DFT results

Nb3B4 (Immm) by SevenNet-0 (machine-learned potential) -> cell volume 148.4 Å³, number of formula units Z 2, volume per atom 10.60 Å³
NaCaAl4 (F-43m) by GGA-PBEsol -> unit cell volume 495.4 Å³, number of formula units Z 4
AuCoCl3 (Cmc2_1) by PET-OMat-S+D3(BJ) (machine-learned potential) -> conventional cell volume (Z = 4) 451.8 Å³
ordered Mg0.25Cd0.25Hg0.5Te (Pmm2) by PET-MAD-S 1.6 (machine-learned potential) -> volume of the unit cell (8 atoms) 279.7 Å³
InTi2C (R3m) by GGA-PBEsol -> unit cell volume (hexagonal axes, Z = 3) 176.2 Å³
Rb2SrSe2O8 (R-3m) by HSE -> cell volume (hexagonal axes, 39 atoms) 648.7 Å³, volume per atom 16.63 Å³
Cs2ThBr2I4 (C2/m) by r²SCAN -> cell volume (Z = 2) 836.8 Å³
La2OCl (R-3m) by AM05 -> volume of the conventional unit cell (hexagonal axes, Z = 3) 241.1 Å³
CrRh (Pmma) by r²SCAN -> unit cell volume (Z = 2) 50.25 Å³
Ca3Al2O6 (R-3) by r²SCAN+rVV10 -> cell volume V (hexagonal axes, 99 atoms) 1347 Å³
Cs4KH5 (R-3m) by r²SCAN -> conventional cell volume (hexagonal axes) 909.2 Å³, number of formula units Z 3
TaPbS2 (P6_3/mmc) by GGA-PBEsol -> unit-cell volume (8 atoms) 169.6 Å³, volume per atom 21.19 Å³
Rb2InMnF6 (P-3m1) by PBE+U -> volume of the conventional unit cell (Z = 1) 207.8 Å³
Ga2PAs (P3m1) by PBE+D3 -> unit cell volume 88.02 Å³, number of formula units Z 1
Ba2Sr2SnS5 (Cm) by GGA-PBEsol -> cell volume 568.7 Å³, number of formula units Z 2, volume per atom 28.44 Å³
thiazyl fluoride trimer (R-3) by r²SCAN+rVV10 -> unit cell volume (hexagonal axes) 804.1 Å³, number of atoms in the cell 54, volume per atom 14.89 Å³
hexagonal-diamond Ge (P63/mmc) by r²SCAN -> unit cell volume 91.28 Å³, number of atoms in the cell 4
TiCrB4 (P6/mmm) by r²SCAN -> cell volume V 49.02 Å³, number of formula units Z 1
Ta3V (Pnnm) by r²SCAN -> unit cell volume 964.9 Å³, number of formula units Z 14
Ba3PtAg2 (P2/m) by r²SCAN -> unit cell volume (Z = 1) 215.9 Å³
CaBiO2Br (I4mm) by r²SCAN -> conventional cell volume 197.8 Å³, number of formula units Z 2
HfV6Al6 (P6/mmm) by GGA-PBE -> unit cell volume 205.3 Å³, number of atoms in the cell 13
Si(BO3)Cl (P-1) by vdW-DF-cx -> unit cell volume (12 atoms) 208.1 Å³, volume per atom 17.34 Å³
NaMgF3 (Cmcm) by PET-MAD-S 1.6 (machine-learned potential) -> unit cell volume (20 atoms) 217.2 Å³